DFT results

## Be<sub>2</sub>Mg<sub>2</sub>SeTe<sub>3</sub> (R3m, rhombohedral)
optB86b-vdW results
hole conductivity effective mass (directional harmonic mean): 0.448 m₀

## I-4 Ni3P(110) on P63/mmc AuSn(0001)
r²SCAN+rVV10 results
work of separation W<sub>sep</sub>: 1.82 J/m^2
minimum distance across the interface d<sub>min</sub>: 2.42 Å
contact potential difference Φ(film) − Φ(substrate): 0.53 eV

## Hf<sub>4</sub>Ga<sub>2</sub>CN (P-3m1, trigonal), cell parameters taken from Ti<sub>4</sub>Ga<sub>2</sub>CN
r2SCAN results
mean NN distance: 2.291 Å
⟨d⟩ from the Hf site to its 3 NNs: 2.154 Å

## Zr<sub>2</sub>MoAu (P4/mmm, tetragonal)
PBEsol results
orientationally averaged ρλ figure of merit: 10.29 10⁻¹⁶ Ω m²
ρ<sub>0λ</sub> within the basal plane: 10.79 10⁻¹⁶ Ω m²
c-axis resistivity–mean free path product: 9.402 10⁻¹⁶ Ω m²
Poisson's ratio (Voigt–Reuss–Hill average): 0.381
longitudinal sound velocity v<sub>l</sub> (polycrystalline): 4.435 km s⁻¹
aggregate shear-wave velocity V<sub>S</sub>: 1.948 km s⁻¹

## AgIn3As2Se2 (P-4m2), (101) surface, ending in In over As and Ag
r²SCAN+rVV10 results
work function Φ: 4.28 eV

## Co3Ir (I4/mmm)
r2SCAN results
absolute value of the spin moment μ<sub>S</sub> at the Co site (SOC included): 2.07 Bohr magnetons
absolute value of the spin moment μ<sub>S</sub> at the Ir site (SOC included): 0.79 Bohr magnetons
total spin magnetic moment with spin-orbit coupling: 6.71 μB per formula unit

## Ca<sub>5</sub>Pd<sub>4</sub>Ag (P4/mmm, tetragonal)
r2SCAN results
plasma energy ħω_p: 4.55 eV
r.m.s. Fermi speed: 7.55 ×10⁵ m/s
ρλ: 19.7 ×10⁻¹⁶ Ω m²
minimum plasma frequency: 4.00 eV
maximum Drude plasma frequency: 4.81 eV
electrical resistivity times electron mean free path (ρ·λ) for transport along the best axis: 17.8 ×10⁻¹⁶ Ω m²

## Fm-3m MgO(100) with a Pm-3m Ca<sub>3</sub>BiN(100) overlayer
r²SCAN+rVV10 results
work of separation W<sub>sep</sub>: 0.616 J/m^2
minimum distance across the interface d<sub>min</sub>: 2.12 Å
interface dipole potential step ΔV: 0.280 eV